DFT results

crystal & space group & case & functional & remark & result \\
\hline
Rb2Li2SiO4 & P-1 & V_Si, in the growth environment that most promotes this defect & r2SCAN with HSE06 band edges & further charges may be stable & defect formation enthalpy with the Fermi energy at midgap 3.00 eV \\
Ga2GeO5 & Pnnm & - & r2SCAN meta-GGA & - & r2SCAN phonon thermal conductivity in the a direction at 300 K from Boltzmann transport theory 2.51 W m⁻¹ K⁻¹; r2SCAN lattice thermal conductivity κL in the b direction at 300 K from the phonon Boltzmann equation 3.41 W m⁻¹ K⁻¹; phonon thermal conductivity along the c axis at 300 K from r2SCAN Boltzmann transport calculations 3.64 W m⁻¹ K⁻¹; κ-weighted median phonon MFP (r2SCAN, BTE, 300 K) 12.3 nm; isotopically pure average lattice thermal conductivity at 300 K (r2SCAN, BTE) 3.23 W m⁻¹ K⁻¹; 4ph scattering rate Γ_4ph normalised by the total rate for heat-carrying modes at 300 K (BTE with r2SCAN force constants) 18.0 % \\
Te2As2S & - & sheet, two layers, parallel, Te over Te & DFT-LDA & - & ionization potential 5.0 eV \\
TlMnZrF7 & Cmcm & - & r2SCAN+U & - & total magnetic moment per atom 0.0 μ_B/atom \\
CrVAsO6 & P42nm & (100) surface, ending in 3 O over CrVAs & r2SCAN+U & - & change in distance of the outermost O atoms from the slab midplane on relaxation 0.08 Å \\
Sr3Ag2Ge4 & C2/m & - & r2SCAN meta-GGA & - & V/N 26 Å³ per atom \\
VCrCoIr & Pmmm & - & r2SCAN meta-GGA & - & bulk modulus B0 214 GPa \\
NaTmGeO4 & Pnma & - & r2SCAN meta-GGA & - & u_rms(Ge) along a at 298 K 0.065 Å; r.m.s. amplitude of vibration of germanium parallel to the b axis at 298 K 0.073 Å; root-mean-square displacement of germanium along the c axis at 298 K 0.065 Å; u_rms(O) along a at 298 K 0.085 Å; r.m.s. amplitude of vibration of oxygen parallel to the b axis at 298 K 0.090 Å; root-mean-square displacement of oxygen along the c axis at 298 K 0.083 Å \\
SmMgPd & P-62m & - & r2SCAN meta-GGA & - & V/N 22 Å³ per atom \\
V2Rh5Pt & Amm2 & - & r2SCAN meta-GGA & - & ħω_p (intraband, unscreened) 4.42 eV; first (lowest) plasmon energy 10.04 eV; total solar absorptance of an opaque surface 31 %; VLT (10 nm film) 5 %; spectral width of the hyperbolic regime 0.00 eV; average interband ε₂ between 800 and 2500 nm 51 \\
tetragonal PbTiO3(100) grown on tetragonal AlGaAs2(100) [zincblende (110)], coincidence cell 2 & - & - & r2SCAN+rVV10 & - & work of separation 1.04 J m-2; shortest interfacial contact distance 1.83 Å; interfacial dipole -0.991 eV \\
La3Pd2Ge7 & P2/m & - & r2SCAN meta-GGA & - & spectral reflectance R(λ) at 450 nm 53 %; spectral reflectance R(λ) at 550 nm 57 %; spectral reflectance R(λ) at 633 nm 59 %; spectral reflectance R(λ) at 650 nm 60 % \\
MgNi2Ga2 & P4/mbm & - & r2SCAN meta-GGA & - & Vzz(Mg) 2.53 ×10²¹ V/m²; Mg-site field-gradient asymmetry parameter 0.00; size of the Mg NMR quadrupolar coupling CQ 12.2 MHz; highest Mg NQR frequency 3.65 MHz; Vzz(Ni) 1.80 ×10²¹ V/m²; Ni-site field-gradient asymmetry parameter 0.50 \\
Zn2VSe4 & I-4 & (001)-plane biaxial strain: -1.2% & GGA-PBEsol & - & total magnetic moment per atom 0.1 μ_B/atom \\
BiInS2 & C2/m & - & HSE06 + SOC & - & S (undoped, 300 K) 15 uV/K; S (undoped, 600 K) 26 uV/K; S (undoped, 900 K) 23 uV/K \\
MgCdTe2 & P3m1 & Te_Cd & r2SCAN+rVV10 with HSE06 band edges & - & (2+/+) defect level above the top of the valence band 0.25 eV; (2+/+) defect level below the bottom of the conduction band 1.97 eV; (+/0) defect level above the top of the valence band 0.64 eV; (+/0) defect level below the bottom of the conduction band 1.58 eV; (0/-) defect level above the top of the valence band 1.58 eV; (0/-) defect level below the bottom of the conduction band 0.64 eV \\
Cs2TlCrI6 & Fm-3m & - & r2SCAN + SOC & - & orbital magnetic moment of chromium with spins along [1 1 −1] 0.053 Bohr magnetons; orbital magnetic moment of chromium with spins along [1 −1 0] 0.053 Bohr magnetons \\
Ca4Zr4SnGe7O28 & P1 & - & r2SCAN meta-GGA & - & G 49 GPa; Young's modulus E 130 GPa \\
Cu3VTe2S2 & Cmm2 & - & r2SCAN meta-GGA & - & highest polar LO phonon frequency 439 cm^-1 \\
B1 HoSb & - & - & r2SCAN+rVV10 & - & G 43.5 GPa; Young's modulus E 108 GPa; Poisson's ratio 0.24; density 8.26 g/cm3; hydrostatic bulk modulus 68.4 GPa; A^U 1.2 \\
Mg2Al2S3Te2 & P-3m1 & - & MACE-MPA-0+D3(BJ) (machine-learned potential) & without LO-TO splitting & highest optical phonon frequency at Γ 546 cm^-1 \\
YCo2In & Pmma & - & r2SCAN meta-GGA & - & distance between nearest cobalt atoms 2.43 Å; dNN(Y–Co) 2.73 Å; dNN(Co–In) 2.80 Å \\
La6Ge2AsSe3 & C2/m & - & r2SCAN+rVV10 & - & V/N 29 Å³ per atom \\
KHo2CuSe4 & Cmcm & - & r2SCAN+rVV10 & - & dNN(Cu–Se) 2.43 Å; dNN(Ho–Se) 2.80 Å; dNN(K–Se) 3.16 Å \\